| Crystal | Functional | Result |
|---|---|---|
| MgBr2 on phosphorene | r²SCAN+rVV10 with HSE06 band edges | conduction band offset of MgBr2 with respect to phosphorene 1.67 eV |
| 1L-ZrSe3/1L-GaSe | r²SCAN+rVV10 with HSE06 band edges | conduction band offset of ZrSe3 with respect to GaSe -1.19 eV |